Simulation summary

Ca<sub>3</sub>BiS<sub>3</sub>Br<sub>3</sub> (space group R-3m, no. 166) by r²SCAN+rVV10 => E<sub>form</sub> -1.88 eV atom⁻¹
wurtzite AlN (space group P6<sub>3</sub>mc, no. 186), +1% uniaxial strain parallel to [11-20] by MEAM (force field) => E<sub>strain</sub> 0.557 meV atom⁻¹, uniaxial stress (tension positive) 1.503 GPa
LaFe<sub>3</sub>N<sub>4</sub> (space group I-42m, no. 121) by DFT (r2SCAN) => mass density 6.06 g cm⁻³, cohesive energy 5.06 eV atom⁻¹, DOS at the Fermi level 0.185 per eV per atom
AlB2-type ScB2 (space group P6/mmm) by DFT (PBEsol) => product of resistivity and electron mean free path in the ab plane 9.116 10⁻¹⁶ Ω m², ρλ along the c-axis 10.95 10⁻¹⁶ Ω m²
Ac<sub>2</sub>NiHfO<sub>6</sub> (space group P2<sub>1</sub>/c, no. 14) by DFT (r2SCAN) => mass density 9.63 g cm⁻³, E<sub>hull</sub> (compound itself excluded from the hull) -11 meV atom⁻¹, cohesive energy 6.76 eV atom⁻¹, DOS at the Fermi level 0.00 per eV per atom
ScGaN2 (space group R-3m) by DFT (PBEsol) (remark: without LO-TO splitting) => highest phonon wavenumber at q = 0 (without LO–TO splitting) 638 cm^-1
LiAlH<sub>4</sub> (space group Cmmm, no. 65), temperature: 300 by Boltzmann equation in r²SCAN => mean ratio of phonon line width to phonon frequency at 300 K (DFT-BTE, r2SCAN) 8.2 %
Ho2InGe2 (space group P4/mbm) by DFT (r2SCAN) => mass density 8.82 g cm⁻³, E<sub>hull</sub> (compound itself excluded from the hull) 5 meV atom⁻¹, DOS at the Fermi level 0.47 per eV per atom